When Zr(HPO₃)₂ in P3̄m1 is calculated with vdW-DF3-opt2, the unit cell volume is 138.8 Å³ and the number of formula units Z is 1.
We ran SevenNet-0 (machine-learned potential) on Ag₃Co₃Sn₂ in P4mm and found that its unit cell volume (Z = 1) is 130.8 Å³.
When SnP₂Se₃S₃ in R3 is calculated with r2SCAN+rVV10, the unit cell volume (hexagonal axes, Z = 3) is 661.2 Å³.
When NbCo₃B₂ in P6/mmm is calculated with r2SCAN, the unit cell volume (Z = 1) is 58.26 Å³.
When FeCoNi in I4mm is calculated with PBEsol, the unit cell volume (6 atoms) is 64.02 Å³.
We ran r2SCAN+SOC on LaPdGa₂Si in Imm2 and found that its unit cell volume (10 atoms) is 189.8 Å³ and its volume per atom is 18.98 Å³.
We ran PET-MAD-S 1.6 (machine-learned potential) on Ga3Al2InN3P3 in P31m and found that its unit cell volume is 190.2 Å³, its number of formula units Z is 1 and its volume per atom is 15.85 Å³.
We ran PBEsol on RbTlBa₂Cl₆ in R3 and found that its unit cell volume (hexagonal axes, Z = 3) is 1107 Å³ and its volume per atom is 36.91 Å³.
When Li₃BiO₄ in I4/mmm is calculated with r2SCAN, the unit cell volume is 158.6 Å³ and the number of atoms in the cell is 16.
When Mg₂HgZnS₄ in P4mm is calculated with r2SCAN (remark: doubtful: it relaxed to a cell whose proportions differ from the given one's by over 8%), the unit cell volume is 154.4 Å³, the number of atoms in the cell is 8 and the volume per atom is 19.30 Å³.
We ran PBE on orthorhombic BaTiO₃ and found that its unit cell volume (10 atoms) is 135.5 Å³.
We ran r2SCAN on Hg2SeTe in I-42d and found that its unit cell volume is 520.4 Å³ and its number of atoms in the cell is 16.
When Sc₅As₂ in C2/c is calculated with r2SCAN, the unit cell volume (28 atoms) is 599.5 Å³.
We ran r2SCAN on BaRh₂Sb in R3̄m and found that its unit cell volume (hexagonal axes) is 296.7 Å³ and its number of atoms in the cell is 12.
We ran r2SCAN on YbO in Fm3̄m and found that its unit cell volume is 108.6 Å³ and its number of formula units Z is 4.
We ran r2SCAN+D4 on SiBr2Cl in C2/m and found that its unit cell volume is 521.6 Å³ and its number of formula units Z is 4.
When Ca₂Ir₂O₅ in P4/mmm is calculated with PBEsol, the unit cell volume is 116.3 Å³, the number of formula units Z is 1 and the volume per atom is 12.92 Å³.
We ran LDA on YCoO₃ in R3̄c and found that its unit cell volume (hexagonal axes) is 290.4 Å³ and its number of formula units Z is 6.
When AgSbSe in Pnma is calculated with SG4, the unit cell volume (12 atoms) is 340.4 Å³.
When MnF3 in P3121 is calculated with r2SCAN+U, the unit cell volume (Z = 6) is 307.4 Å³.
We ran r2SCAN on TiRu6Rh in Fm-3m and found that its unit cell volume (Z = 4) is 440.0 Å³.
We ran r2SCAN+rVV10 on MnCoAsF in P4/nmm and found that its unit cell volume is 104.9 Å³, its number of atoms in the cell is 8 and its volume per atom is 13.11 Å³.
We ran PET-OMAD-S+D3(BJ) (machine-learned potential) on cubic CsCdCl3 in Pm-3m and found that its unit cell volume (5 atoms) is 136.3 Å³.
When Rb4BeAsP in R3m is calculated with WC, the unit cell volume (hexagonal axes) is 762.7 Å³, the number of atoms in the cell is 21 and the volume per atom is 36.32 Å³.
We ran MACE-MPA-0 (machine-learned potential) on CdZnIn₄O₈ in R3m and found that its unit cell volume (hexagonal axes) is 580.9 Å³, its number of formula units Z is 3 and its volume per atom is 13.83 Å³.
We ran r2SCAN+rVV10 on Y₂RuPt₃Si₄ in P4̄m2 and found that its unit cell volume (10 atoms) is 167.4 Å³.
When Y₃Ru in Pnma is calculated with PET-OMat-S (machine-learned potential), the unit cell volume is 428.5 Å³, the number of formula units Z is 4 and the volume per atom is 26.78 Å³.
We ran r2SCAN on Pr₃SbO₇ in Cmcm and found that its unit cell volume (44 atoms) is 647.7 Å³.
When La2CrFeO6 in Fm-3m is calculated with PET-OMat-S (machine-learned potential) (remark: not the ground state), the unit cell volume (Z = 4) is 488.5 Å³ and the volume per atom is 12.21 Å³.
When MgCdZn₂Te₄ in P3m1 is calculated with HSE06, the unit cell volume is 254.0 Å³ and the number of atoms in the cell is 8.
When C40 NbSi₂ in P6₄22 is calculated with r2SCAN, the unit cell volume (9 atoms) is 131.0 Å³.
We ran r2SCAN+D4 on Bi₂SeSCl₂ in Pmc2₁ and found that its unit cell volume (12 atoms) is 329.7 Å³ and its volume per atom is 27.48 Å³.